[DFT-r2SCAN] HfZr3Mo8 (R3m): density of states at the Fermi energy = 0.52 per eV per atom
[DFT-r2SCAN] Tl2Se3O7 (No. 2): E_f = -0.83 eV atom⁻¹
[MS-B86bl] CdZnHg2Se3Te (No. 8) (remark: doubtful: it includes the strain energy of another functional's geometry): E_f = -0.33 eV atom⁻¹
[DFT-HSE06] wolframite-type ScTaO4 (P2/c), Zr on Sc's site: ZPL energy for hole capture by the 0 charge state = 5.32 eV, relaxation energy for hole capture in charge state 0 = 0.91 eV, average phonon energy ⟨ħω⟩ for hole trapping at a defect of charge 0 = 84 meV, lower-bound Huang-Rhys factor for capture of a hole by the defect with charge 0 = 10.9, classical hole capture barrier from the configuration coordinate diagram (initial charge 0) = 5.31 eV, free-to-bound emission peak (radiative hole capture, initial q = 0) = 4.41 eV
[r2SCAN+rVV10] Sr2Zn2Bi3 (No. 12): density of states at the Fermi energy = 0.034 per eV per atom
[r2SCAN with spin–orbit coupling] K3HCl2 (No. 71): VB spin splitting = 0.00 meV, VB spin-splitting coefficient α = 0.00 eV Å, conduction band spin-splitting energy = 0.00 meV, k-linear conduction-band spin-splitting coefficient = 0.00 eV Å
[r2SCAN+U] LaCo3O6 (No. 12), at 300 K: cubic-to-harmonic force ratio in percent at classical thermal displacements = 13, 4ph percentage of the scattering rate of heat-carrying modes = 3, tunnelling contribution as a percentage of thermal conductivity = 1
[r2SCAN+U] LiBaMnO3 (No. 63): absolute value of eQV_zz/h at the barium nucleus = 110 MHz, maximum barium nuclear quadrupole resonance (NQR) frequency = 55.1 MHz, manganese electric field gradient (V_zz) = -3.97 ×10²¹ V/m², EFG asymmetry (Mn) = 0.34, absolute value of eQV_zz/h at the manganese nucleus = 31.7 MHz, maximum manganese nuclear quadrupole resonance (NQR) frequency = 9.30 MHz
[DFT-r2SCAN] nantokite (CuCl), (110) facet: valence band maximum below the vacuum level = 5.33 eV
[DFT-HSE06] LaY2ScSe6 (No. 146): high-frequency dielectric constant = 6.38, real part of the refractive index = 2.53, Δn = 0.003, reflectivity below the band gap = 0.187, electronic polarizability volume = 43.6 Å³ per formula unit
[DFT-r2SCAN] Zr10WSb5 (No. 97): abs. cross section per particle volume (small sphere in water, 400–700 nm) = 15 μm²/μm³, abs. cross section per particle volume (small sphere in water, 700–1350 nm) = 5.4 μm²/μm³
[DFT-r2SCAN] Hf2MnFe (No. 225): density of states at the Fermi level with spin-orbit coupling = 0.97 per eV per atom, cohesive energy with SOC = 5.04 eV atom⁻¹
[DFT-r2SCAN] YRh6Ge4 (P-6m2): E_f = -0.78 eV atom⁻¹
[DFT-r2SCAN] Y2PtGa2 (C2/m): reflectance at 450 nm = 41 %, reflectance at 550 nm = 45 %, reflectance at 633 nm = 55 %, reflectance at 650 nm = 56 %
[DFT-r2SCAN] RhIrZn6 (No. 25): ε_2 at 0.5 eV excluding the intraband (Drude) term = 54, ε_2 at 0.75 eV excluding the intraband (Drude) term = 44, ε_2 at 1 eV excluding the intraband (Drude) term = 31, ε_2 at 1.25 eV excluding the intraband (Drude) term = 25, ε_2 at 1.5 eV excluding the intraband (Drude) term = 19, ε_2 at 2 eV excluding the intraband (Drude) term = 19
[r2SCAN+rVV10] VSbO4 (Pnna): net magnetization = 0.00 μB per atom